{"formula": "CuHg2AlTe4 (copper mercury aluminum telluride)", "sg": "I-42m, No. 121", "xc": "r2SCAN", "conventional cell volume [Å³]": 498.1, "number of formula units Z": 2, "volume per atom [Å³]": 31.13}
{"formula": "BeHg4Te5 (beryllium mercury telluride)", "sg": "Cm, No. 8", "xc": "PBEsol", "conventional cell volume (20 atoms) [Å³]": 630.9}
{"formula": "intermetallic SrLaAg2Sn2", "sg": "P-3m1, No. 164", "xc": "optB86b-vdW", "conventional cell volume (6 atoms) [Å³]": 161.8}
{"formula": "CdSe", "sg": "P63/mmc", "xc": "PET-OMat-S (machine-learned potential)", "conventional cell volume [Å³]": 96.25, "number of atoms in the cell": 4}